Simulation summary

According to the learned potential PET-MAD, LiTiAl2 (P4/mmm) has an energy of the lowest competing structure found relative to the crystal (both relaxed with a machine-learned potential only) of 17 meV/atom.